Compound & Space group & Theory & Frequency of the highest optical mode at the Γ point (LO–TO splitting included) [cm^-1] \\
\hline
CaMgMn$_2$O$_4$ & Cmmm & r2SCAN, with HSE06's ε∞ & 609 \\